Within rVV10, a sheet of WSeTe (two layers, turned 180°, Se over a hollow) is found to have a binding energy of the two layers of 0.402 J/m². Within PET-MAD-S 1.6+D3(BJ) (machine-learned potential), a 2D slab of ordered In0.5Ga0.5S (bilayer, 0° twist, S atop Ga) is found to have a binding energy of the two layers of 0.300 J/m². Within rev-vdW-DF2, a 2D slab of Br2Pb (2L, parallel orientation, Br eclipsing Br) is found to have a binding energy of the two layers of 0.092 J/m². A 2D slab of InSe (2L, θ = 180°, Se-over-hollow registry) was studied in MACE-MPA-0+D3(BJ) (machine-learned potential), where its binding energy of the two layers equals 0.282 J/m². Within PBE+D3(BJ), a 2D slab of MoSeTe (bilayer, 0° twist, Te atop Mo) is found to have a binding energy of the two layers of 0.554 J/m². A 2D slab of ordered InSe0.5S0.5 (bilayer, one layer rotated by 180°, S directly above Se) was studied in r2SCAN+D3(BJ), where its binding energy of the two layers equals 0.152 J/m². A 2D slab of PtSe2 (bilayer, 0° twist, Se atop Pt) was studied in PET-OMat-S+D3(BJ) (machine-learned potential), where its binding energy of the two layers equals 0.483 J/m². Within SevenNet-l3i5+D3(BJ) (machine-learned potential), a 2D slab of O2Sn (two stacked monolayers, same orientation, oxygen above deeper-lying oxygen) is found to have a binding energy of the two layers of 0.292 J/m². A 2D slab of MoS2 (bilayer, 180° twist, S on top of S) was studied in DFT-LDA, where its binding energy of the two layers equals 0.187 J/m². A 2D slab of S2Sn (2L, parallel orientation, S eclipsing S) was studied in PBE+D3(BJ), where its binding energy of the two layers equals 0.189 J/m². A sheet of InGaSe2 (two layers, turned 180°, Se over a hollow) was studied in PET-MAD-S 1.6+D3(BJ) (machine-learned potential), where its binding energy of the two layers equals 0.281 J/m². A 2D slab of InS (2L, θ = 180°, S-over-hollow registry) was studied in revPBE+D3(BJ), where its binding energy of the two layers equals 0.461 J/m². A 2D slab of Bi2S3 (bilayer, one layer rotated by 180°, S directly above Bi) was studied in r2SCAN+D3(BJ), where its binding energy of the two layers equals 0.294 J/m². Within PET-OMAD-S+D3(BJ) (machine-learned potential), a 2D slab of MoSe2 (bilayer, 0° twist, Se atop Mo) is found to have a binding energy of the two layers of 0.837 J/m². A sheet of GeBi2Te4 (two layers, turned 180°, Te over Bi) was studied in DFT-LDA, where its binding energy of the two layers equals 0.265 J/m². A 2D slab of PtSSe (2L, parallel orientation, Se eclipsing Se) was studied in PBE+D3(BJ), where its binding energy of the two layers equals 0.552 J/m². A 2D slab of BiSbTe3 (bilayer, 180° twist, Te on top of Te) was studied in PBE+D3(BJ), where its binding energy of the two layers equals 0.232 J/m². Within PET-OMat-S+D3(BJ) (machine-learned potential), a 2D slab of Bi2MnTe4 (bilayer, one layer rotated by 180°, Te directly above Bi) is found to have a binding energy of the two layers of 0.373 J/m². A 2D slab of In2S4Zn (2L, parallel orientation, S eclipsing S) was studied in PBE+D3(BJ), where its binding energy of the two layers equals 0.331 J/m². A 2D slab of Sb2Se2Te (bilayer, one layer rotated by 180°, Se directly above Te) was studied in PBE+D3(BJ), where its binding energy of the two layers equals 0.396 J/m². Within rev-vdW-DF2, a 2D slab of C (bilayer, parallel stacking, C above a hollow site) is found to have a binding energy of the two layers of 0.333 J/m². A 2D slab of Bi2Se2Te (bilayer, 180° twist, Se on top of Se) was studied in SevenNet-l3i5+D3(BJ) (machine-learned potential), where its binding energy of the two layers equals 0.214 J/m². A 2D slab of GaS (bilayer, one layer rotated by 180°, S directly above Ga) was studied in PET-MAD-S 1.6+D3(BJ) (machine-learned potential), where its binding energy of the two layers equals 0.304 J/m². Within MACE-MPA-0+D3(BJ) (machine-learned potential), a 2D slab of STeW (2L, θ = 180°, S-over-hollow registry) is found to have a binding energy of the two layers of 0.740 J/m². A 2D slab of ordered In0.5Ga0.5Te (bilayer, parallel stacking, Te above a hollow site) was studied in r2SCAN+D4, where its binding energy of the two layers equals 0.197 J/m². Within DFT-LDA, a 2D slab of CGe (bilayer, one layer rotated by 180°, C directly above Ge) is found to have a binding energy of the two layers of 0.239 J/m². A 2D slab of BN (2L, θ = 180°, N-over-hollow registry) was studied in rev-vdW-DF2, where its binding energy of the two layers equals 0.310 J/m². Within PBE+D3(BJ), a 2D slab of BiSbSe2Te (bilayer, one layer rotated by 180°, Se directly above Sb) is found to have a binding energy of the two layers of 0.389 J/m². A 2D slab of SSeW (bilayer, one layer rotated by 180°, Se directly above S) was studied in PET-OMat-S+D3(BJ) (machine-learned potential), where its binding energy of the two layers equals 0.386 J/m². A 2D slab of SSeZr (bilayer, 0° twist, S atop Zr) was studied in r2SCAN+rVV10, where its binding energy of the two layers equals 0.242 J/m². Within MACE-MPA-0+D3(BJ) (machine-learned potential), a sheet of GaSe (two layers, parallel, Se over Se) is found to have a binding energy of the two layers of 0.168 J/m². A 2D slab of CaCl2 (bilayer, 0° twist, Cl atop Ca) was studied in PBE+D3(BJ), where its binding energy of the two layers equals 0.181 J/m².